Formula	Symmetry	System	Method	Remark	Result
Sc4Au3Zn	R-3m	-	DFT-r2SCAN	-	nearest-neighbour bond length d(Sc–Au) 2.80 angstrom; nearest-neighbour bond length d(Sc–Zn) 2.93 angstrom
Ca7In3O2	No. 65	-	DFT-r2SCAN	-	saturation magnetization 0.008 T; spin polarisation P(EF) -6 %
Mg3GeO	No. 221	-	WC	-	mean atomic volume 15.0 Å³/atom
BaNb2O6	Pmma	-	DFT-r2SCAN	-	magnetization M 0.00 Bohr magnetons per atom
AuIn3Te5	R3	-	r²SCAN+rVV10	-	G 11 GPa; tensile modulus 27 GPa
La6NiRuIn2	No. 148	-	DFT-r2SCAN	-	G 11.2 GPa; tensile modulus 31.1 GPa; negative ratio of transverse to axial strain 0.39; mass density 6.39 g/cm3; bulk modulus (K) 46.2 GPa; Ranganathan–Ostoja-Starzewski anisotropy index 0.49
keithconnite (Pd20Te7)	-	-	DFT-r2SCAN	-	15 component of the elastic stiffness tensor in Voigt notation 3.2 GPa
CdNiO3	R-3	-	r²SCAN+U+rVV10	-	calculated band gap 1.40 eV
ilmenite NiTiO3	R-3	Zr substituting for Ni, 1 in 8	DFT-r2SCAN	not the ground state	unit-cell parameter a 5.052 angstrom; c-axis length 13.90 angstrom; mean dopant-site bond length (CN = 6) 2.101 angstrom; relative change in volume per atom 2.353 %
K2NaSbSe4	I-42m	-	r²SCAN+rVV10	-	density-of-states mass of conduction electrons 0.66 m₀; effective density of states in the conduction band at 300 K 1.3e+19 cm⁻³; energy of the next conduction band above the lowest one 1.99 eV; effective hole mass 1.5 m₀; density of states effective mass of holes 2.2 m₀; valence band effective density of states Nv at 300 K 8.4e+19 cm⁻³
PtSiSb	No. 61	p-type carriers	HSE06 with spin–orbit coupling	-	Seebeck coefficient (1e+18 cm⁻³ doping, 900 K) 146 μV K⁻¹; Seebeck coefficient (1e+19 cm⁻³ doping, 900 K) 244 μV K⁻¹; Seebeck coefficient (1e+20 cm⁻³ doping, 900 K) 276 μV K⁻¹; Seebeck coefficient (1e+21 cm⁻³ doping, 900 K) 109 μV K⁻¹
KNdSiS4	No. 4	-	r²SCAN+rVV10 and r²SCAN	-	maximum longitudinal piezoelectric coefficient e33* 0.64 C/m2; longitudinal piezoelectric d constant maximised over direction 11.2 pC/N; max. shear d coefficient 12.9 pC/N; absolute value of the hydrostatic piezoelectric charge coefficient 7.4 pC/N; maximum g33 over all directions 103 mV m/N; square of the maximum thickness-mode electromechanical coupling factor 6.3 %